Computed values

AgRhS2 (#11) by r2SCAN shifted to the HSE06 gap => calculated absorption onset energy minus bandgap 0.31 eV, direct optical absorption onset E_onset at 10 μm⁻¹ 2.13 eV, α_dir(589 nm) 9.3 per μm, η_max of an ideal 0.5 μm thick solar cell (direct transitions only) 19.0 %
NaTlAc2Te4 (#10) by r2SCAN+rVV10 shifted to the HSE06 gap => calculated absorption onset energy minus bandgap 0.81 eV, direct optical absorption onset E_onset at 10 μm⁻¹ 3.08 eV, α_dir(589 nm) 0.00 per μm, η_max of an ideal 0.5 μm thick solar cell (direct transitions only) 8.1 %
Rb2BiPuS4 (#10) by r2SCAN+rVV10 shifted to the HSE06 gap => calculated absorption onset energy minus bandgap 0.48 eV, direct optical absorption onset E_onset at 10 μm⁻¹ 4.03 eV, α_dir(589 nm) 0.00 per μm, η_max of an ideal 0.5 μm thick solar cell (direct transitions only) 5.0 %
SrBiCoRuO6 (#7) by r2SCAN+U shifted to the HSE06 gap => calculated absorption onset energy minus bandgap 0.28 eV, direct optical absorption onset E_onset at 10 μm⁻¹ 2.36 eV, α_dir(589 nm) 0.00 per μm, η_max of an ideal 0.5 μm thick solar cell (direct transitions only) 15.1 %
MgNiCo3O8 (#166) by r2SCAN+U shifted to the HSE06 gap => calculated absorption onset energy minus bandgap 0.09 eV, direct optical absorption onset E_onset at 10 μm⁻¹ 2.71 eV, α_dir(589 nm) 0.00 per μm, η_max of an ideal 0.5 μm thick solar cell (direct transitions only) 12.9 %
Ti2NiPdGe2 (#6) by r2SCAN shifted to the HSE06 gap => calculated absorption onset energy minus bandgap 0.80 eV, direct optical absorption onset E_onset at 10 μm⁻¹ 1.65 eV, α_dir(589 nm) 54 per μm, η_max of an ideal 0.5 μm thick solar cell (direct transitions only) 9.8 %
CsTl2BS3 (P21/m) by r2SCAN+rVV10 shifted to the HSE06 gap => calculated absorption onset energy minus bandgap 0.21 eV, direct optical absorption onset E_onset at 10 μm⁻¹ 3.28 eV, α_dir(589 nm) 0.00 per μm, η_max of an ideal 0.5 μm thick solar cell (direct transitions only) 8.2 %
InBr (I41/amd) by r2SCAN+rVV10 shifted to the HSE06 gap => calculated absorption onset energy minus bandgap 0.51 eV, direct optical absorption onset E_onset at 10 μm⁻¹ 2.68 eV, α_dir(589 nm) 3.7 per μm, η_max of an ideal 0.5 μm thick solar cell (direct transitions only) 18.7 %
Ba3CoRu2O9 (#164) by r2SCAN+U shifted to the HSE06 gap => calculated absorption onset energy minus bandgap 0.24 eV, direct optical absorption onset E_onset at 10 μm⁻¹ 2.44 eV, α_dir(589 nm) 0.00 per μm, η_max of an ideal 0.5 μm thick solar cell (direct transitions only) 16.0 %
AgCuAl2Se4 (#121) by r2SCAN shifted to the HSE06 gap => calculated absorption onset energy minus bandgap 0.05 eV, direct optical absorption onset E_onset at 10 μm⁻¹ 3.28 eV, α_dir(589 nm) 2.2 per μm, η_max of an ideal 0.5 μm thick solar cell (direct transitions only) 24.5 %
LiSr2CeTe4 (#10) by r2SCAN+rVV10 shifted to the HSE06 gap => calculated absorption onset energy minus bandgap 0.93 eV, direct optical absorption onset E_onset at 10 μm⁻¹ 3.19 eV, α_dir(589 nm) 0.12 per μm, η_max of an ideal 0.5 μm thick solar cell (direct transitions only) 8.9 %
CaNi2O4 (P2/c) by r2SCAN+U shifted to the HSE06 gap => calculated absorption onset energy minus bandgap 0.22 eV, direct optical absorption onset E_onset at 10 μm⁻¹ 2.73 eV, α_dir(589 nm) 0.00 per μm, η_max of an ideal 0.5 μm thick solar cell (direct transitions only) 13.5 %